First-principles data

MACE-MPA-0 (machine-learned potential) run on BiSbTe3 (Pmc21) finished: cell volume V (Z = 4) = 742.4 Å³, volume per atom = 37.12 Å³
GFN1-xTB (tight binding) run on zinc-blende AlP (F-43m) finished: volume of the conventional unit cell (Z = 4) = 172.0 Å³
HSE06 hybrid DFT run on tetragonal AlBe2AgTe4 (I-42m) finished: unit-cell volume = 421.9 Å³, number of formula units Z = 2, volume per atom = 26.37 Å³
rVV10 run on monoclinic Sb2Te2S (C2/m) finished: volume of the conventional unit cell (10 atoms) = 310.1 Å³
DFT (PBEsol) run on orthorhombic ordered InP0.4As0.6 (Imm2) finished: unit cell volume = 538.2 Å³, number of atoms in the cell = 20
HSE06 hybrid DFT run on monoclinic Mg5SrS6 (C2/m) finished: unit-cell volume = 459.2 Å³, number of atoms in the cell = 24, volume per atom = 19.13 Å³
HSE06 hybrid DFT run on hexagonal Ru3Ta (P63/mmc) finished: unit cell volume = 114.6 Å³, number of formula units Z = 2
r2SCAN+rVV10 run on trigonal Bi3Na3Se4S2 (P-3m1) finished: unit-cell volume = 303.8 Å³, number of formula units Z = 1, volume per atom = 25.32 Å³
r2SCAN meta-GGA run on tetragonal Ir5Mg2SiB2 (P4/mbm) finished: volume of the unit cell (20 atoms) = 252.2 Å³, volume per atom = 12.61 Å³
OFR2 run on monoclinic InAgAu4 (C2/m) finished: cell volume = 212.1 Å³, number of atoms in the cell = 12
PET-OMAD-S (machine-learned potential) run on hexagonal Be7Hf (P-6m2) finished: unit-cell volume (8 atoms) = 84.24 Å³
GFN1-xTB (tight binding) run on hexagonal diamond Si (P63/mmc) finished: unit cell volume = 88.11 Å³, number of atoms in the cell = 4, volume per atom = 22.03 Å³
r2SCAN+rVV10 run on triclinic C11H6ClO3P (P-1) finished: unit cell volume = 482.7 Å³, number of formula units Z = 2, volume per atom = 10.97 Å³
DFT (PBEsol) run on hexagonal SiGe (P-6m2) finished: volume of the unit cell = 85.69 Å³, number of formula units Z = 2, volume per atom = 21.42 Å³
PET-OMat-S+D3(BJ) (machine-learned potential) run on TaTi2VO8 (Cm) finished: volume of the unit cell = 303.0 Å³, number of formula units Z = 2
DFT (PBEsol) run on orthorhombic Mo3V (Immm) finished: cell volume V (8 atoms) = 117.6 Å³
DFT (PBEsol) run on monoclinic SrO2 (C2/c) finished: unit-cell volume = 176.9 Å³, number of atoms in the cell = 12
DFT-LDA run on orthorhombic Rb2KCsBr4F4 (Amm2) finished: unit cell volume = 601.9 Å³, number of atoms in the cell = 24
r2SCAN+U run on Zn3MnFe8O16 (P-4m2) finished: unit cell volume = 303.8 Å³, number of formula units Z = 1
HSE06+D3 run on tetragonal ZnAg2SiSe4 (I-4) finished: unit cell volume = 371.5 Å³, number of formula units Z = 2
DFT (PBEsol) run on Ti3Al (P63/mmc) finished: volume of the unit cell = 129.1 Å³, number of atoms in the cell = 8, volume per atom = 16.13 Å³
DFT (PBEsol) run on monoclinic Mg2Ra2SbPH2 (Pm) finished: cell volume = 192.1 Å³, number of formula units Z = 1
DFT (PBEsol) run on monoclinic Cd2PbSnSeTe3 (Pm) finished: unit cell volume (8 atoms) = 263.8 Å³, volume per atom = 32.97 Å³
r2SCAN meta-GGA run on hexagonal InRh3Ba2 (P63/mmc) finished: cell volume V = 264.8 Å³, number of atoms in the cell = 12
PET-MAD-S 1.6 (machine-learned potential) run on orthorhombic Pt3Zr2 (Cmcm) finished: conventional cell volume (Z = 4) = 361.8 Å³
r2SCAN+U run on triclinic V2NiTe2O10 (P-1) finished: unit cell volume (Z = 1) = 178.7 Å³
r2SCAN meta-GGA run on monoclinic Gd2La4O9 (C2/m) finished: cell volume V (Z = 2) = 484.8 Å³, volume per atom = 16.16 Å³
DFT (PBEsol) run on trigonal TiGe3C4 (P3m1) finished: unit cell volume (Z = 1) = 97.41 Å³, volume per atom = 12.18 Å³
DFT (PBEsol) run on tetragonal AlFeLa2O6 (I4/m) finished: unit-cell volume = 215.6 Å³, number of atoms in the cell = 20, volume per atom = 10.78 Å³
DFT (PBEsol) run on Mg4PbP2Bi2 (P4/mmm) finished: volume of the unit cell (9 atoms) = 244.7 Å³
r2SCAN meta-GGA run on Pd4AgAu4 (I4/mmm) finished: conventional cell volume = 292.7 Å³, number of formula units Z = 2
r2SCAN meta-GGA run on orthorhombic BiAu3Sr2 (Fmmm) finished: cell volume = 1332 Å³, number of atoms in the cell = 48